DFT results

1. VC (space group Cmcm): PBEsol+DMFT electronic specific-heat coefficient γ 2.684 mJ/(mol K²) [measured: VC (Fm-3m): Sommerfeld coefficient = 3.14 mJ/(mol K²) (nearly stoichiometric composition)]
2. SrMg8Al4 (space group #139): r2SCAN ΔE_hull 17 meV atom⁻¹, cohesive energy Ec 2.38 eV per atom, DOS(EF) 0.40 per eV per atom, γ_band 12.1 mJ/(mol K²), theoretical density 2.27 g/cm^3